At the r2SCANh level, BaHgO$_{2}$ [No. 194] shows a magnetic moment of 0.00 μB/formula unit.
According to DFT (r2SCAN), Ba$_{5}$PtAuAl$_{18}$ [No. 2] has a magnetic moment of 0.00 μB/formula unit.
According to r2SCAN+rVV10, ZnH8C6O4 [P-1] has a magnetic moment of 0.00 μB/formula unit.
At the DFT (r2SCAN) level, Ni$_{5}$S$_{4}$ [No. 121] shows a magnetic moment of 1.2 μB/formula unit.
At the r2SCAN+rVV10 level, Lu$_{2}$MgS$_{4}$ thiospinel shows a magnetic moment of 0.00 μB/formula unit.
According to r2SCAN+rVV10, NaTa$_{7}$Ge$_{7}$Sb$_{7}$ [No. 129] has a magnetic moment of 0.00 μB/formula unit.
At the r2SCAN+D4 level, 1T-platinum(IV) sulfide [No. 164] shows a magnetic moment of 0.00 μB/formula unit.
According to AM05, Cu3Au-type MnPt$_{3}$ has a magnetic moment of 4.19 μB/formula unit.
At the r2SCAN+rVV10 level, Hg$_{3}$PCl$_{3}$ [No. 164] shows a magnetic moment of 0.00 μB/formula unit.
According to r2SCAN+U, LaFeF6 [P3] has a magnetic moment of 0.00 μB/formula unit.
At the DFT (PBEsol) level, Ti$_{2}$WRe [No. 225] shows a magnetic moment of 0.00 μB/formula unit.
According to DFT (r2SCAN), Mn$_{3}$Fe$_{2}$Ta$_{2}$O$_{12}$ [No. 1] has a magnetic moment of 0.00 μB/formula unit.
At the r2SCAN+rVV10 level, K2Sn2O3 [C2/m] shows a magnetic moment of 0.00 μB/formula unit.
According to DFT (r2SCAN), Li$_{3}$Rh$_{3}$Pd$_{2}$In$_{2}$ [No. 166] has a magnetic moment of 0.00 μB/formula unit.
According to DFT (r2SCAN), K$_{5}$Pt$_{2}$H$_{2}$S$_{4}$O$_{12}$ICl$_{4}$ [No. 8] has a magnetic moment of 0.00 μB/formula unit.
According to DFT (r2SCAN), Cs$_{4}$Mg$_{4}$Pb$_{3}$ [No. 139] has a magnetic moment of 0.00 μB/formula unit.
According to DFT (LDA), Fe$_{3}$Sn [No. 223] (remark: another spin order may be lower) has a magnetic moment of 7.05 μB/formula unit.
According to r2SCAN+U, SrCaMnO$_{4}$ [No. 107] has a magnetic moment of 0.00 μB/formula unit.
According to r2SCAN+rVV10, K$_{3}$NbWO$_{7}$ [No. 36] has a magnetic moment of 0.00 μB/formula unit.
At the DFT (PBEsol) level, Sr$_{2}$FeCrSe$_{6}$ [No. 225] (remark: another spin order may be lower) shows a magnetic moment of 6.08 μB/formula unit.
According to r2SCAN+rVV10, TiTa$_{2}$O$_{7}$ [No. 119] has a magnetic moment of 0.00 μB/formula unit.
At the DFT (r2SCAN) level, TlCuO2 [R-3m] shows a magnetic moment of 0.00 μB/formula unit.
According to MS2, MnAs$_{2}$O$_{6}$ [No. 162] (remark: other calculations of this phase find no net moment) has a magnetic moment of 5.00 μB/formula unit.
At the r2SCAN+rVV10 level, CsRbCr2Cl6 [P21] shows a magnetic moment of 0.00 μB/formula unit.